Simulation summary

SevenNet-l3i5 (machine-learned potential) predicts that the Ir-Zn-Al-Ga compound Ir₆Zn₃Al₂Ga in Immm (strained +1.2% in shear between [001] and [010]) has an energy difference ΔE with respect to the unstrained lattice of 0.511 meV atom⁻¹ and a shearing stress of 0.979 GPa.